{"compound": "ZrVTe₄ (zirconium vanadium telluride)", "space_group": "P3̄m1, no. 164", "system": "(2,2) superlattice", "method": "PBEsol+DMFT", "coefficient of the T-linear term in the electronic heat capacity [mJ/(mol K²)]": 36.426}
{"compound": "TiTa₂Mo₃ intermetallic", "space_group": "P4/mmm, no. 123", "method": "PBEsol+DMFT", "coefficient of the T-linear term in the electronic heat capacity [mJ/(mol K²)]": 18.498}
{"compound": "CaMn₂NSi₂", "space_group": "I4/mmm, no. 139", "method": "PBEsol+DMFT", "remark": "not the ground state", "coefficient of the T-linear term in the electronic heat capacity [mJ/(mol K²)]": 107.64}
{"compound": "RhCoAl₂ intermetallic", "space_group": "P4/mmm, no. 123", "method": "PBEsol+DMFT", "coefficient of the T-linear term in the electronic heat capacity [mJ/(mol K²)]": 4.900}
{"compound": "TiCo intermetallic", "space_group": "Pm3̄m, no. 221", "system": "+1% biaxial strain parallel to (110)", "method": "PBEsol+DMFT", "coefficient of the T-linear term in the electronic heat capacity [mJ/(mol K²)]": 9.778}
{"compound": "Fe₃InSn₂ intermetallic", "space_group": "P6/mmm, no. 191", "method": "PBEsol+DMFT", "remark": "not the ground state", "coefficient of the T-linear term in the electronic heat capacity [mJ/(mol K²)]": 196.20}
{"compound": "BaPd₂SnSb (barium palladium tin antimonide)", "space_group": "P2₁/m, no. 11", "method": "PBEsol+DMFT", "coefficient of the T-linear term in the electronic heat capacity [mJ/(mol K²)]": 6.090}
{"compound": "Sr₃Mo₂Se₇ (strontium molybdenum selenide)", "space_group": "I4/mmm, no. 139", "method": "PBEsol+DMFT", "coefficient of the T-linear term in the electronic heat capacity [mJ/(mol K²)]": 69.22}
{"compound": "La2Fe3CoAs2N2", "space_group": "Cm", "method": "PBEsol+DMFT", "coefficient of the T-linear term in the electronic heat capacity [mJ/(mol K²)]": 31.34}
{"compound": "Ba₂VS₄ (barium vanadium sulfide)", "space_group": "I4/mmm, no. 139", "system": "(1 0 0) slab, film thickness 11.5 Å", "method": "PBEsol+DMFT", "coefficient of the T-linear term in the electronic heat capacity [mJ/(mol K²)]": 30.254}
{"compound": "FeCo₂Al₈ intermetallic", "space_group": "Immm, no. 71", "method": "PBEsol+DMFT", "remark": "not the ground state", "coefficient of the T-linear term in the electronic heat capacity [mJ/(mol K²)]": 15.73}
{"compound": "ScIrCoIn", "space_group": "F-43m", "method": "PBEsol+DMFT", "coefficient of the T-linear term in the electronic heat capacity [mJ/(mol K²)]": 4.412}